- monoclinic Ba2(O2)F2 in No. 12: r2SCAN+rVV10 (remark: or more) hole effective mass in the heaviest direction 50 m0